Computed values

compound & space group & theory & unit cell volume (hexagonal axes, 21 atoms) [Å³] \\
\hline
Ca4Ga2Al & R-3m & DFT-r2SCAN & 583.2 \\